Computed values

monoclinic Mo2 Te8 V1 W1 (#6) / rev-vdW-DF2 / unit cell volume (Z = 1): 309.1 Å³
trigonal C1 Cr1 V1 (#156) / r2SCAN (remark: doubtful: the cells may be in different spin or electronic states, so their differences needn't come from the stated change) / unit cell volume: 30.50 Å³ / number of formula units Z: 1 / volume per atom: 10.17 Å³
Co2ZrSe3 (P21/m) / r2SCAN+rVV10 / unit cell volume: 237.0 Å³ / number of atoms in the cell: 12
orthorhombic As1 Hf1 Rh1 (#62) / r2SCAN / unit cell volume: 194.0 Å³ / number of formula units Z: 4 / volume per atom: 16.17 Å³
trigonal Fe2 O14 Pb3 Si4 (#150) / PBE+U / unit cell volume (Z = 1): 297.4 Å³
monoclinic Mo1 Sn1 Te4 (#10) / optB88-vdW / unit cell volume (Z = 1): 185.6 Å³
monoclinic Ag3 Cu1 S8 Sb4 (#6) / HSE06 / unit cell volume (Z = 1): 370.4 Å³
Ti2SC (P63/mmc) / PET-MAD-S 1.6 (machine-learned potential) / unit cell volume: 99.95 Å³ / number of atoms in the cell: 8 / volume per atom: 12.49 Å³
tetragonal Al1 As4 Cu1 Ge1 Sn1 (#82) / r2SCAN / unit cell volume: 375.8 Å³ / number of formula units Z: 2
rhombohedral Ca1 I1 N1 Zn1 (#160) / SevenNet-0 (machine-learned potential) / unit cell volume (hexagonal axes, Z = 3): 253.5 Å³
rhombohedral O14 Sn1 Ti3 Y4 (#166) / MACE-MPA-0 (machine-learned potential) / unit cell volume (hexagonal axes, Z = 3): 812.9 Å³ / volume per atom: 12.32 Å³
A15 Cr3Ru / LDA / unit cell volume: 92.89 Å³ / number of atoms in the cell: 8
tetragonal Li2 Lu1 O4 Sc1 (#119) / PBE0 / unit cell volume (16 atoms): 177.1 Å³
rhombohedral C3 Ge1 Si4 (#160) / rVV10 / unit cell volume (hexagonal axes): 332.6 Å³ / number of atoms in the cell: 24
orthorhombic S1 Se3 W2 (#25) / r2SCAN+D3(BJ) / unit cell volume (12 atoms): 238.9 Å³
monoclinic aluminum tantalate (AlTaO4) (#13) / PBEsol / unit cell volume (12 atoms): 120.8 Å³ / volume per atom: 10.06 Å³
monoclinic Cd5 S4 Se1 (#8) / HSE06 / unit cell volume: 523.0 Å³ / number of formula units Z: 2
monoclinic P1 Sr1 Zn1 (#12) / r2SCAN0 / unit cell volume (12 atoms): 284.0 Å³ / volume per atom: 23.67 Å³
rhombohedral europium(II) phosphate (Eu3(PO4)2) (#166) / PBE / unit cell volume (hexagonal axes, 39 atoms): 1170 Å³
NiSiP2 (P-4m2) / revTPSS / unit cell volume (4 atoms): 66.23 Å³
hexagonal Hf3 Te4 (#176) / r2SCAN / unit cell volume: 409.4 Å³ / number of formula units Z: 2
InGaAsSb (Pm) / PBE / unit cell volume: 238.2 Å³ / number of formula units Z: 2
rhombohedral K2Sn2O3 / r2SCAN+rVV10 / unit cell volume (hexagonal axes, 21 atoms): 435.5 Å³
Al4BNP4 (R3m) / PBEsol / unit cell volume (hexagonal axes): 493.4 Å³ / number of formula units Z: 3
epsilon-FeSi (P213) / CHGNet 0.3.0 (machine-learned potential) / unit cell volume (8 atoms): 87.49 Å³
Pb2P2S6 (P21/c) / r2SCAN+rVV10 / unit cell volume (Z = 2): 464.2 Å³
cubic Cs1 F6 Ru1 Tl1 (#216) / PBEsol / unit cell volume: 668.4 Å³ / number of formula units Z: 4 / volume per atom: 18.57 Å³
tetragonal H8 In1 N4 Rb1 (#85) / SevenNet-l3i5+D3(BJ) (machine-learned potential) / unit cell volume: 311.9 Å³ / number of formula units Z: 2
Sn3SeTe2 (P-3m1) / PBEsol / unit cell volume (Z = 1): 175.4 Å³ / volume per atom: 29.23 Å³
hexagonal molybdenum trioxide (MoO3) (#191) / r2SCAN+SOC / unit cell volume: 42.33 Å³ / number of formula units Z: 1
rock salt holmium bismuthide / SevenNet-l3i5 (machine-learned potential) (remark: not the ground state) / unit cell volume (8 atoms): 252.0 Å³ / volume per atom: 31.49 Å³
scheelite-type silver perrhenate / MACE-MPA-0 (machine-learned potential) / unit cell volume: 380.4 Å³ / number of atoms in the cell: 24 / volume per atom: 15.85 Å³